* LaRhPdSn2 intermetallic (P4/nmm): DFT (r2SCAN) density of states at the Fermi level with spin-orbit coupling 0.49 per eV per atom
* YCoRuP2 (yttrium cobalt ruthenium phosphide) (I-4m2): DFT (r2SCAN) n(P 3p) per atom summed over filled states 3.5, mean energy of the filled phosphorus 3p states measured from the Fermi level -5.55 eV